Formula, Symmetry, Theory, Result
Ga4NP2Sb, P-4m2, HSE03, unit cell volume (Z = 1) 156.7 Å³; volume per atom 19.58 Å³
HfTiIn, "P4/nmm, #129", PET-OMat-S (machine-learned potential), unit cell volume (6 atoms) 129.6 Å³